r²SCAN predicts that Rh1 Ta1 V1 (P4mm) has a density of states at the Fermi energy including spin-orbit interaction of 0.62 per eV per atom and an E_coh with spin-orbit coupling of 6.16 eV/atom.
r²SCAN gives Fe4 Ir5 Ru1 (P4/mmm) a density of states at the Fermi energy including spin-orbit interaction of 0.63 per eV per atom and an E_coh with spin-orbit coupling of 5.79 eV/atom.